Computed values

When Co$_{12}$CuPd$_3$ (P$\bar{6}$m2) is calculated with DFT (r2SCAN), the unit cell volume is 187.2 Å³, the number of atoms in the cell is 16 and the volume per atom is 11.70 Å³. When Sc$_3$BiSe$_4$Cl$_4$ (Cm) is calculated with r²SCAN+D3(BJ), the unit cell volume is 632.0 Å³ and the number of atoms in the cell is 24. When Zn$_2$ScIn$_3$O$_8$ (R$\bar{3}$m) is calculated with DFT-PBEsol, the cell volume (hexagonal axes) is 522.8 Å³ and the number of atoms in the cell is 42. When SnTa$_2$Te$_4$ (P2$_1$/c) is calculated with r²SCAN+rVV10, the conventional cell volume is 783.2 Å³ and the number of atoms in the cell is 28. When W$_2$SiGe (Pmmm) is calculated with BEEF-vdW, the unit cell volume is 61.06 Å³, the number of formula units Z is 1 and the volume per atom is 15.26 Å³. We ran DFT-PBE on PrCo12B6 (R-3m) and found that its cell volume V (hexagonal axes) is 572.9 Å³ and its number of atoms in the cell is 57. When AlBiSe (Pnma) is calculated with LAK, the unit cell volume (12 atoms) is 370.4 Å³. We ran DFT (LDA) on BiSeI (P21/m) and found that its volume of the unit cell is 199.4 Å³, its number of formula units Z is 2 and its volume per atom is 33.23 Å³. We ran PET-OMAD-S (machine-learned potential) on Hf3Sb2S3 (P-62m) and found that its volume of the unit cell is 177.6 Å³ and its number of formula units Z is 1. We ran DFT-PBEsol on CaTa$_2$O$_6$ (calcium metatantalate) (C2/m) (remark: doubtful) and found that its cell volume V (18 atoms) is 245.8 Å³. When Tl2HfBr4Cl2 (C2/m) is calculated with r²SCAN+rVV10, the unit-cell volume is 536.9 Å³ and the number of atoms in the cell is 18. When ZrGa$_2$ (P6/mmm) is calculated with DFT-PBEsol, the unit cell volume (Z = 1) is 51.87 Å³ and the volume per atom is 17.29 Å³. We ran DFT (r2SCAN) on rock-salt calcium telluride (Fm$\bar{3}$m) and found that its unit-cell volume is 259.8 Å³ and its number of atoms in the cell is 8. We ran DFT (r2SCAN) on Sr$_2$La$_3$B$_{24}$H$_4$ (I4/mmm) and found that its cell volume V (66 atoms) is 689.0 Å³ and its volume per atom is 10.44 Å³. When ZnSbI (Cmcm) is calculated with r²SCAN+rVV10, the conventional cell volume is 403.8 Å³ and the number of formula units Z is 4. We ran DFT (r2SCAN) on BaNi$_2$Ge (P6$_3$/mmc) and found that its unit cell volume (Z = 4) is 328.2 Å³. We ran GFN1-xTB (tight binding) on In$_2$PAs (Pmn2$_1$) and found that its unit cell volume is 218.0 Å³ and its number of atoms in the cell is 8. We ran DFT-PBEsol on BaPb$_2$ (Pnma) and found that its unit cell volume is 853.8 Å³ and its number of atoms in the cell is 24. We ran DFT (r2SCAN) on NiGaGe (F$\bar{4}$3m) and found that its cell volume V is 177.8 Å³, its number of atoms in the cell is 12 and its volume per atom is 14.82 Å³. We ran optB86b-vdW on Pd$_2$In$_3$ (P$\bar{3}$m1) and found that its conventional cell volume (Z = 1) is 100.6 Å³. When Co$_4$Ni (Immm) is calculated with EAM (force field), the unit cell volume is 116.5 Å³ and the number of atoms in the cell is 10. We ran DFT (r2SCAN) on BaCa3Au2O4Cl2 (Pm) and found that its unit cell volume is 245.8 Å³ and its number of formula units Z is 1. We ran DFT-PBEsol on LaY$_3$Ag$_4$O$_4$ (I4mm) and found that its cell volume is 443.1 Å³, its number of atoms in the cell is 24 and its volume per atom is 18.46 Å³. When HfNbI5 (P-1) is calculated with r²SCAN+D4, the volume of the unit cell is 479.1 Å³, the number of formula units Z is 2 and the volume per atom is 34.22 Å³.